{"compound": "orthorhombic Pb3SO6", "space_group": "No. 63", "method": "LDA", "cell volume [Å³]": 681.5, "number of formula units Z": 4, "volume per atom [Å³]": 17.04}
{"compound": "Ga4TeSeS2", "space_group": "Cm", "method": "rVV10", "cell volume [Å³]": 415.6, "number of atoms in the cell": 16}